SrAuBi (space group P-6m2) | r2SCAN+rVV10 | cell volume V 90.00 Å³ | number of atoms in the cell 3 | volume per atom 30.00 Å³
tetragonal MgPd5Sn (space group P4/mmm, no. 123) | HISS | unit-cell volume (Z = 1) 118.2 Å³ | volume per atom 16.89 Å³
monoclinic Na3NiO4 (space group P2/c, no. 13) | r2SCAN+U | volume of the unit cell (16 atoms) 177.0 Å³ | volume per atom 11.06 Å³
SrMg9Zn3 (space group C2/m) | DFT (r2SCAN) | unit cell volume (Z = 2) 565.2 Å³ | volume per atom 21.74 Å³
trigonal Y2Cu2SnSi (space group P3m1, no. 156) | DFT (r2SCAN) | volume of the conventional unit cell 119.3 Å³ | number of formula units Z 1
monoclinic BaBeSiO4 (space group Cm, no. 8) | DFT (r2SCAN) | unit cell volume 191.2 Å³ | number of formula units Z 2
orthorhombic Mn4FeGa (space group Cmmm, no. 65) | DFT (r2SCAN) | unit cell volume 158.5 Å³ | number of formula units Z 2
orthorhombic InAlN2 (space group Pmm2, no. 25) | DFT (PBEsol) | unit-cell volume 153.3 Å³ | number of formula units Z 3
NbNiCuAl (space group F-43m) | mBEEF | unit cell volume 213.2 Å³ | number of formula units Z 4 | volume per atom 13.33 Å³
monoclinic Cu2ZrTe3 (space group P2_1/m, no. 11) | optPBE-vdW | cell volume 327.0 Å³ | number of atoms in the cell 12
tetragonal Na2HfF6 (sodium hexafluorohafnate(IV)) (space group P4_2/mnm, no. 136) | DFT (r2SCAN) | conventional cell volume (Z = 2) 260.6 Å³
sodalite-type C4A3 | rigid-ion Morse (force field) | unit cell volume (Z = 2) 672.1 Å³
tetragonal Mg2PbSe4 (space group I-42m, no. 121) | MS-PBEl | cell volume 431.7 Å³ | number of atoms in the cell 14
orthorhombic BaPdTlPb (space group Cmc2_1, no. 36) | DFT (r2SCAN) | unit cell volume (16 atoms) 459.5 Å³
tetragonal BaCoGe (space group P4/nmm, no. 129) | DFT (r2SCAN) | conventional cell volume 161.6 Å³ | number of atoms in the cell 6 | volume per atom 26.94 Å³
Na2GeO3 (space group Cmc21) | DFT (PBE) | volume of the conventional unit cell (Z = 4) 346.5 Å³